Computed values

According to r2SCAN, Ga₂Ag₃Ba in C2/m, no. 12 has a theoretical electronic band gap of 0.00 eV. According to r2SCAN, SnGa₃In₃ in R-3, no. 148 has an electric field gradient Vzz at In of 4.74 ×10²¹ V/m², an electric field gradient asymmetry η at the indium nucleus of 0.43, a magnitude of the In quadrupole coupling constant of 88.6 MHz, a highest In NQR frequency of 14.5 MHz, an electric field gradient Vzz at Ga of 3.60 ×10²¹ V/m² and an electric field gradient asymmetry η at the gallium nucleus of 0.40. According to HSE06, Cs2Rb2TeSe in Imma has a theoretical direct band gap of 2.735 eV. According to r2SCAN, PtCa₂Ge₂ in P4/mbm, no. 127 has a 5d orbital population per Pt atom (occupied states) of 9.1, a centre of gravity of the occupied Pt 5d states with respect to the Fermi energy of -3.56 eV, a 4s orbital population per Ge atom (occupied states) of 1.6, a centre of gravity of the occupied Ge 4s states with respect to the Fermi energy of -8.82 eV, a 4p orbital population per Ge atom (occupied states) of 3.5 and a centre of gravity of the occupied Ge 4p states with respect to the Fermi energy of -2.80 eV. According to PBEsol, Al₂InSc₂N₅ in R-3m, no. 166 (-1.2% biaxial strain in the (0001) plane) has a min. optical phonon freq. at Γ (imag. as negative) of 100.8 cm-1, a Tr(κL)/3 at room temperature of 14.06 W/mK, a lattice thermal conductivity κ⊥ (normal to c) at room temperature of 17.39 W/mK, a κL along the c axis at room temperature of 7.401 W/mK and an average κL at room temperature (isotopically pure) of 14.07 W/mK. According to mBEEF, Co₄TiGe₃ in I4/mmm, no. 139 (+2.4% biaxial strain in the (001) plane) has a density of electronic states g(E) within roughly 0.2 eV on either side of the Fermi level of 0.245 states/eV per atom, a spin polarisation in the vicinity of the Fermi level of 64.10 % and a largest atomic spin magnetic moment of 1.052 μ_B. According to r2SCAN+rVV10 with HSE06 band edges, I on the Se site (I_Se) in In₃AsSe₃ in Cm, no. 8 (site 2a at 0.18 0 0.09, in the growth that favours it most) has a defect formation energy at the valence band maximum (q = +1) of -0.13 eV, a defect formation energy at the valence band maximum (q = 0) of 0.76 eV and a defect formation energy at the valence band maximum (q = -1) of 2.40 eV. At the r2SCAN+rVV10 level, C14H10F3NO in P-1 shows a formation energy of -0.34 eV/atom. According to r2SCAN, Ti₄CN in P2/m, no. 10 has an electronic density of states at the Fermi level N(EF) of 0.71 per eV per atom. According to r2SCAN, CuPd₂Ti in I4/mmm, no. 139 has a ρ × λ (worst axis) of 16.6 ×10⁻¹⁶ Ω m². At the r2SCAN level, HfLaF₇ in P2₁, no. 4 (remark: signs depend on the cell's orientation) shows an ionic contribution to the clamped EO tensor element r22 of -0.49 pm/V, an ionic contribution to the clamped EO tensor element r32 of -0.31 pm/V, an ionic contribution to the clamped EO tensor element r52 of -0.19 pm/V, an ionic contribution to the clamped EO tensor element r43 of -0.19 pm/V, an ionic contribution to the clamped EO tensor element r61 of -0.10 pm/V and an ionic contribution to the clamped EO tensor element r12 of -0.08 pm/V. At the r2SCAN+rVV10 level, YAsTe in Pnma shows a conduction-band effective mass of 0.21 m_0. According to r2SCAN, a neutral Ti vacancy in Ti5VC6 in C2/m (site 2a at 0 0 0, Ti-rich) has a formation energy E_f of 6.05 eV. According to r2SCAN+rVV10, GaP(110) on a GaAs(110) substrate has an interface separation work (W_sep) of 1.87 J m-2, a minimum distance across the interface of 2.37 Å and an interface dipole potential step of 0.09 eV. At the r2SCAN level, Li2Ta3N4 in P63/mmc shows a shear modulus μ of 170 GPa and a Young's modulus of elasticity of 399 GPa. At the r2SCAN level, Ir₅Ni₃Ba₂ in Pmc2₁, no. 26 (remark: the magnetic order is undecided) shows a highest magnetic moment on any atom of 0.56 μ_B, a saturation magnetisation μ_0M_s of 0.06 T and an absolute value of the spin polarization at EF of 12 %. According to r2SCAN+rVV10, B₁₃C₂(01-15) on a Ni₃Se₂(10-11) substrate has an interface separation energy of 1.83 J m-2, a minimum interfacial distance of 1.98 Å and a Φ(film) − Φ(substrate) of 0.76 eV. At the r2SCAN level, a (110)-oriented surface of AlHfAu₂ in Fm-3m, no. 225 (outermost layer AlHfAu2, subsurface AlHfAu2) shows a surface energy per unit area of 1.40 J m-2. At the r2SCAN level, Na2AuF8 in C2/m shows a separation of the two highest valence bands in the VBM spin channel of 0.25 eV and an energy separation between the spin-up and spin-down valence-band maxima of 0.43 eV. According to r2SCAN, FeNiPd2As2 in P-4m2 has a B0 of 112 GPa. According to r2SCAN+U, Pu₄UO₁₀ in I4/m, no. 87 has a U atomic magnetic moment μ(U) of 1.52 μ_B and a Pu atomic magnetic moment μ(Pu) of 3.71 μ_B. According to r2SCAN+rVV10, YCsSe₄ in P4/nbm, no. 125 (at 300 K) has an upper cut-off frequency enclosing 50% of the integrated spectral thermal conductivity κ(ω) of 34 cm-1 and an upper cut-off frequency enclosing 90% of the integrated spectral thermal conductivity κ(ω) of 94 cm-1. At the r2SCAN level, Pt₁₂Pd₃Mn in P4/mmm, no. 123 shows a Mn–Pt nearest-neighbor distance of 2.75 Å, a shortest Pt–Pt bond length of 2.75 Å and a Pd–Pt nearest-neighbor distance of 2.77 Å. According to r2SCAN+rVV10, Ir₄Li₅F in R-3m, no. 166 has a ρ_calc of 11.37 g/cm^3, an energy above the lowest-energy combination of other phases of 31 meV per atom, a cohesive energy (E_coh) of 4.73 eV/atom and a total density of states (TDOS) at EF of 0.47 per eV per atom. According to PBEsol, SrBi2O6 in P-31m (at 6 GPa) has a min. optical phonon freq. at Γ (imag. as negative) of 73.57 cm-1, a ⟨ε∞⟩ of 4.517, a n_avg (long-wavelength limit, mean over directions) of 2.125 and a birefringence n∥ − n⊥ relative to the optic axis of -0.293. At the r2SCAN level, ZnPt₁₂Mg₃ in P4/mmm, no. 123 shows a Re(ε) at 633 nm of -7.5 and an optical dielectric constant (imaginary part, 633 nm) of 24. According to rVV10, AgCaSeBr in R-3m, no. 166 has a formation energy of -1.39 eV/atom. At the HSE06 level, MgBa₄Si₂N₆ in Fddd, no. 70 shows a volume per atom of 17.5 Å³/atom. At the r2SCAN level, Sn₅AuAs₄ in I4/mmm, no. 139 shows a centre of gravity of the occupied As 4s states with respect to the Fermi energy of -10.80 eV, a 4p orbital population per As atom (occupied states) of 3.6 and a centre of gravity of the occupied As 4p states with respect to the Fermi energy of -3.24 eV. According to r2SCAN, W₅Ge₃ in I4/mcm, no. 140 (remark: without LO-TO splitting) has a highest-frequency Γ mode without LO–TO splitting of 317 cm-1. According to r2SCAN with HSE06 band edges, N on S's site in Cu2SnS3 in Cc (site 4a at 0.37 0.09 0.12, in the growth that favours it most) (remark: further charges may be stable) has a defect formation energy at mid-gap of 2.16 eV. According to r2SCAN, CaRh6SiSb3 in P-6m2 (remark: metallic, and in good metals electrons carry most of the heat) has a K/G of 2.36, a speed of longitudinal sound waves of 5.35 km s⁻¹, a transverse elastic wave velocity vt of 2.78 km s⁻¹, a Debye sound velocity vD of 3.11 km s⁻¹, a TD of 360 K and a lower limit of lattice thermal conductivity of 0.92 W/mK.